Within r²SCAN+rVV10 shifted to the HSE06 gap, tetragonal Tl3Ge2Cl7 in No. 139 is found to have a static refractive index n(0) of 2.38, an ε∞ of 5.65, a RI at 589 nm of 2.55, an optical anisotropy Δn in the long-wavelength limit of 0.122, a birefringence value (Δn) at λ = 589 nm of 0.104 and a direct absorption onset at α = 1 μm⁻¹ of 1.71 eV.